Within HSE06, a hydrogen-for-oxygen substitution (HO) in a-Al₄₀O₆₀ (mean over sites) (remark: this method missed its lab check; a learned potential made the glass) is found to have a vertical level above valence band (charge 0 to +1) of 2.84 eV, a vertical level below conduction band (charge 0 to +1) of 2.63 eV, a vertical level above valence band (charge -1 to 0) of 2.55 eV and a vertical level below conduction band (charge -1 to 0) of 2.93 eV. Within HSE06, holes trapped by the film itself in a-Hf₁₆.₆₇Si₁₆.₆₇O₆₆.₆₇ (mean over sites) (remark: this method missed its lab check; a learned potential made the glass) is found to have a vertical level above valence band (charge +2 to +1) of 5.25 eV, a vertical level below conduction band (charge +2 to +1) of 0.69 eV, a vertical level above valence band (charge +1 to 0) of 2.66 eV and a vertical level below conduction band (charge +1 to 0) of 3.28 eV. A zinc-for-aluminum substitution (ZnAl) in a-Al₂₅Hf₁₂.₅O₆₂.₅ (mean over sites) was studied in HSE06 (remark: this method missed its lab check; a learned potential made the glass), where its vertical level above valence band (charge 0 to -1) equals 2.64 eV and its vertical level below conduction band (charge 0 to -1) equals 3.08 eV. Within HSE06, a lead-for-aluminum substitution (PbAl) in a-La₂₀Al₂₀O₆₀ (mean over sites) (remark: this method missed its lab check; a learned potential made the glass) is found to have a vertical level above valence band (charge +1 to 0) of 3.95 eV, a vertical level below conduction band (charge +1 to 0) of 1.32 eV, a vertical level above valence band (charge 0 to +1) of 0.74 eV, a vertical level below conduction band (charge 0 to +1) of 4.53 eV, a vertical level above valence band (charge 0 to -1) of 3.36 eV and a vertical level below conduction band (charge 0 to -1) of 1.91 eV. Within HSE06, a sulfur-for-oxygen substitution (SO) in a-Hf₃₃.₃₃O₆₆.₆₇ (mean over sites) (remark: this method missed its lab check; a learned potential made the glass; only 2 of 6 sites gave a value) is found to have a vertical level above valence band (charge +2 to +1) of 5.22 eV and a vertical level below conduction band (charge +2 to +1) of 0.35 eV. An arsenic substitutional on indium in glassy indium-gallium-zinc-oxygen (14.3 at.% In, 14.3 at.% Ga, 14.3 at.% Zn and 57.1 at.% O) (average over sites) was studied in HSE06 (remark: this method missed its lab check; a learned potential made the glass; often inside a band), where its vertical level above valence band (charge +1 to 0) equals 2.90 eV and its vertical level below conduction band (charge +1 to 0) equals -0.21 eV. Within HSE06, a tin-for-zirconium substitution (SnZr) in a-Zr₃₃.₃₃O₆₆.₆₇ (mean over sites) (remark: this method missed its lab check; a learned potential made the glass; only 2 of 6 sites gave a value) is found to have a vertical level above valence band (charge +1 to 0) of 2.27 eV and a vertical level below conduction band (charge +1 to 0) of 3.02 eV.